First-principles data

r2SCAN shifted to the HSE06 gap predicts that CuHgSBr (Pbam) has a calculated absorption onset relative to the band gap of 0.25 eV, a direct-transition absorption onset at α = 10 × 10⁴ cm⁻¹ of 2.82 eV, an optical absorption coefficient for vertical transitions at a wavelength of 589 nm of 2.6 per μm and an ideal PCE at 0.5 μm absorber thickness (direct transitions only) of 23.4 %.

r2SCAN meta-GGA gives the point defect Hf_V in tetragonal V2MoSi (#131) (1-in-16 replacement) (remark: doubtful: the average over energy may be far from the value at the Fermi level itself, and can even change the other way) an electronic DOS in a window of about ±0.4 eV centered on the Fermi energy of 0.777 states/eV per atom.

DFT (PBEsol) gives PdPtOCl2 (C2/c) a calculated band gap Eg of 0.68 eV.

r2SCAN+rVV10 predicts that triclinic C14H6Dy2K2O18 (#2) (remark: 4f levels left out) has a distance to the convex hull of 98 meV per atom and a theoretical density of 3.01 g/cm^3.

r2SCAN meta-GGA gives cubic Ba2GaSbO6 (#225) an average net Bader charge per Ba atom of 1.58 e, an average net Bader charge per Ga atom of 2.04 e, an average net Bader charge per Sb atom of 3.02 e and an average net Bader charge per O atom of -1.37 e.

r2SCAN+rVV10 shifted to the HSE06 gap gives monoclinic Rb2KPuCl6 (#14) a refractive index extrapolated to infinite wavelength of 1.57, an optical dielectric constant of 2.48, a n(589 nm) of 1.59, a long-wavelength refractive-index anisotropy of 0.005, a birefringence value (Δn) at λ = 589 nm of 0.005 and an Abbe number Vd of 57.

HSE06 hybrid DFT predicts that trigonal ZnCd5SeSTe4 (#156) (1/1 superlattice) has a calculated band gap Eg of 1.14 eV.

r2SCAN meta-GGA gives tetragonal europium hydride chloride (EuHCl) (#129) an electron mass m* in the basal (ab) plane of 0.52 m₀ and a conduction-band effective mass along c of 1.2 m₀.

r2SCAN meta-GGA predicts that orthorhombic Hf4ZnN2 (#63) has a DOS at EF of 0.26 per eV per atom.

r2SCAN meta-GGA gives Yb2Cr2C3 (C2/m) an Yb 5d electron count per atom (filled states) of 1.7, an Yb 4f electron count per atom (filled states) of 13.6, a centroid of the occupied Yb 4f PDOS (EF = 0) of -0.43 eV, a Cr 3d electron count per atom (filled states) of 5.0, a centroid of the occupied Cr 3d PDOS (EF = 0) of -2.89 eV and a C 2p electron count per atom (filled states) of 3.2.

r2SCAN meta-GGA gives Ag2MgSnS4 (I-4) a B0 of 57 GPa.

an optimally tuned hybrid with spin-orbit coupling gives tetragonal MgZn3Se4 (#121) a calculated band gap Eg of 3.29 eV.

r2SCAN meta-GGA predicts that monoclinic Y2Pd3Ag2 (#12) has an interband imaginary permittivity ε″ at 3 eV of 11 and an interband imaginary permittivity ε″ at 5 eV of 6.6.

r2SCAN+U+rVV10 predicts that triclinic Tl2Mn2Br7 (#2) has a Mn-site μ_spin magnitude (incl. SOC) of 4.41 Bohr magnetons.

r2SCAN meta-GGA predicts that monoclinic Y3Ni2Ge4 (#12) has a dNN(Ni–Ge) of 2.37 angstrom, a dNN(Y–Ni) of 2.88 angstrom and a dNN(Y–Ge) of 2.96 angstrom.

r2SCAN with spin–orbit coupling gives hole transport in Ruddlesden–Popper Sr3Ti2O7 a Seebeck coefficient α for a doping density of 1e+18/cm³ at 300 K of 638 μV K⁻¹, a Seebeck coefficient α for a doping density of 1e+19/cm³ at 300 K of 441 μV K⁻¹, a Seebeck coefficient α for a doping density of 1e+20/cm³ at 300 K of 252 μV K⁻¹ and a Seebeck coefficient α for a doping density of 1e+21/cm³ at 300 K of 124 μV K⁻¹.

HSE06 hybrid DFT predicts that the point defect Re_Ga in amorphous O0.5714In0.1429Ga0.1429Zn0.1429 (site-to-site average) (remark: this method failed its lab check; a learned potential made the glass; often metastable) has an E(+1/0) - E_VBM of 2.95 eV and an E_CBM - E(+1/0) of -0.28 eV.

r2SCAN+U+rVV10 gives monoclinic CrSn3Br2Cl6 (#12) a formation energy per atom of -1.03 eV per atom.

HSE06 hybrid DFT gives orthorhombic Pd4GaAs (#62) a calculated band gap Eg of 0.00 eV.

r2SCAN meta-GGA predicts that tetragonal Ca2Ni4ZnSb3 (#115) has a worst-axis resistivity scaling figure of merit ρ0 × λ of 23.6 ×10⁻¹⁶ Ω m².

MVS predicts that hexagonal InBr2I (#194) has a directionally averaged hole effective mass (harmonic mean) of 1.457 m₀.

r2SCAN+D3(BJ) predicts that triclinic C30H36Br2N2O4 (#2) (under 1.5 GPa pressure) has a theoretical density of 1.754 g/cm^3, a mean nearest-neighbour (NN) spacing of 1.167 angstrom, a shortest bond length from Br to its first coordination sphere of 1.884 angstrom, a maximum first-shell bond length around bromine of 1.884 angstrom and a ΔV/V0 of -9.943 %.

r2SCAN meta-GGA predicts that cubic NiCu3 (#221) has a vibrational free energy at 50 K of 34 meV per atom, a vibrational free energy at 100 K of 32 meV per atom, a vibrational free energy at 200 K of 16 meV per atom, a vibrational free energy at 298 K of -10 meV per atom, a vibrational free energy at 600 K of -133 meV per atom and a vibrational free energy at 1000 K of -355 meV per atom.

r2SCAN meta-GGA gives the (101) surface of orthorhombic RbLiO (#62) (terminated by 2 Rb over O, from the bulk band edges) a surface EA of -0.42 eV.

r2SCAN meta-GGA predicts that Pb2Gd2O7 (Fd-3m) has a V/N of 14.1 Å3/atom.

r2SCAN meta-GGA predicts that tetragonal ZnGa2SiN4 (#121) has a G-modulus of 120 GPa and a modulus of elasticity in tension of 301 GPa.

r2SCAN+rVV10 predicts that amorphous Zr0.72Ta0.21Lu0.07O2.07 (remark: a learned potential made the glass) has a cv (harmonic, 100 K) of 0.155 J/g·K, a cv (harmonic, 150 K) of 0.239 J/g·K, a cv (harmonic, 200 K) of 0.305 J/g·K, a cv (harmonic, 250 K) of 0.353 J/g·K, a cv (harmonic, 300 K) of 0.389 J/g·K and a cv (harmonic, 400 K) of 0.434 J/g·K.

DD-RSH-CAM with spin-orbit coupling predicts that CuPt-ordered InGaP2 (#160) has a calculated band gap Eg of 1.52 eV. As measured, it has a band gap of 1.85 eV (CuPt-ordered, 298 K, ordered alloy, smallest gap observed).

HSE06 hybrid DFT predicts that orthorhombic Na3NbOF6 (#19) has a calculated band gap Eg of 7.22 eV.

r2SCAN+U gives Y2MnF8 (C2/m) a MFA critical temperature Tc of 6.9 K, a paramagnetic Curie temperature θp of -7.1 K, a total magnon bandwidth W_mag of 0.71 meV and a maximum magnon propagation speed of 0.39 km s⁻¹.

HSE06 hybrid DFT predicts that the point defect V_S in triclinic SrSbS2F (#2) (2i position, fractional coordinates 0.22, 0.96, 0.19) (remark: further charges may be stable) has an E(+2/+1) - E_VBM of 1.45 eV, an E_CBM - E(+2/+1) of 0.61 eV, an E(+1/0) - E_VBM of 1.46 eV and an E_CBM - E(+1/0) of 0.60 eV.

BEEF-vdW gives orthorhombic Zr3Ti3Te4 (#38) a formation energy per atom of -0.58 eV per atom.